crystal, symmetry, functional, result
C6H8Ag2N4O6S, P-1, r²SCAN+rVV10, cell volume V (Z = 2) 551.3 Å³
AgCo2Y2, "P4/mbm, tetragonal", DFT-r2SCAN, volume of the unit cell (10 atoms) 197.6 Å³; volume per atom 19.76 Å³